First-principles data

Sc6Mn3AlGa2C3 (C2/m)
functional: PET-OMat-S (machine-learned potential)
cell volume V: 458.7 Å³
number of formula units Z: 2

Zn2SeS (Pna21)
functional: HSE06
unit cell volume (16 atoms): 344.3 Å³
volume per atom: 21.52 Å³

In2SbTe (P4/mmm)
functional: HISS
cell volume V: 113.7 Å³
number of atoms in the cell: 4

MgAl2Ge2Se6 (I-42m)
functional: r2SCAN+rVV10
unit cell volume (Z = 4): 1239 Å³

GeSi5N8 (R-3m)
functional: PET-OMat-S+D3(BJ) (machine-learned potential)
volume of the unit cell (hexagonal axes): 358.6 Å³
number of atoms in the cell: 42
volume per atom: 8.538 Å³

CoRh7 (Fm-3m)
functional: LDA
remark: not the ground state; doubtful
unit cell volume (32 atoms): 411.2 Å³
volume per atom: 12.85 Å³

CuAl3As2Te2 (P-4m2)
functional: SCAN+rVV10
volume of the unit cell: 197.3 Å³
number of atoms in the cell: 8

Be2Ge2PSbAs2 (C2)
functional: r²SCAN
unit cell volume (16 atoms): 327.5 Å³

Ba2La3Al2O9 (I4/mmm)
functional: r²SCAN
conventional cell volume (32 atoms): 455.4 Å³

Si5C3Ge2 (R3m)
functional: PET-MAD-S 1.6 (machine-learned potential)
unit cell volume (hexagonal axes, Z = 3): 415.8 Å³

HfZrTi2S8 (P3m1)
functional: PET-MAD-S 1.6+D3(BJ) (machine-learned potential)
cell volume V: 249.7 Å³
number of formula units Z: 1

CsTl4Pb3 (R-3m)
functional: r²SCAN
cell volume (hexagonal axes): 1747 Å³
number of formula units Z: 6

Zn2SeTe (R3m)
functional: LDA
unit cell volume (hexagonal axes, 24 atoms): 589.1 Å³
volume per atom: 24.54 Å³

FeRhS4 (P21/c)
functional: r²SCAN
unit cell volume: 172.1 Å³
number of atoms in the cell: 12
volume per atom: 14.34 Å³

IrPt2NiSi4 (Pm)
functional: PBE
unit cell volume: 115.2 Å³
number of atoms in the cell: 8
volume per atom: 14.40 Å³

Pb7S2SeTe4 (R3m)
functional: PBEsol
unit cell volume (hexagonal axes, Z = 3): 1272 Å³

CuSiO3 (Pbcm)
functional: r2SCAN+U
cell volume (20 atoms): 233.4 Å³

BaMgSbF (P4/nmm)
functional: r2SCAN+rVV10
cell volume (Z = 2): 205.0 Å³

Li2Ti2CO2 (R-3m)
functional: r2SCAN+rVV10
volume of the conventional unit cell (hexagonal axes): 188.2 Å³
number of atoms in the cell: 21

Cs4Te3S3 (P1)
functional: r2SCAN+rVV10
conventional cell volume: 380.1 Å³
number of atoms in the cell: 10

Mg7Nb2O6N3 (P-3m1)
functional: r²SCAN
volume of the unit cell (Z = 1): 176.9 Å³
volume per atom: 9.830 Å³

Hg2O (mercurous oxide) (Cm)
functional: r2SCAN+D4
unit cell volume: 115.1 Å³
number of atoms in the cell: 6
volume per atom: 19.19 Å³

ZnAuSb (P63mc)
functional: PET-OMat-S (machine-learned potential)
unit cell volume: 133.9 Å³
number of atoms in the cell: 6

EuZn2P2 (P-3m1)
functional: rVV10
unit cell volume: 100.6 Å³
number of atoms in the cell: 5
volume per atom: 20.13 Å³

fluorite CdF2 (Fm-3m)
functional: PBEsol
cell volume V (12 atoms): 156.9 Å³
volume per atom: 13.07 Å³

Au2HgSiS3Se (Cm)
functional: r²SCAN
unit-cell volume: 382.8 Å³
number of formula units Z: 2

Sn2Si3Ge5 (R3m)
functional: PET-OMat-S (machine-learned potential)
unit cell volume (hexagonal axes): 749.3 Å³
number of formula units Z: 3

BaLa2F8 (C2/m)
functional: r²SCAN
conventional cell volume (22 atoms): 352.0 Å³

zinc-blende ZnSe (F-43m)
functional: vdW-DF3-opt1
cell volume V: 179.7 Å³
number of formula units Z: 4
volume per atom: 22.46 Å³

B2 NiMn (Pm-3m)
functional: AM05
volume of the unit cell (2 atoms): 23.58 Å³

PtCoNi2Ge2Si2 (Pm)
functional: PBEsol
cell volume (8 atoms): 104.9 Å³
volume per atom: 13.11 Å³

In6GaAlN8 (P3m1)
functional: r²SCAN
unit-cell volume: 229.0 Å³
number of formula units Z: 1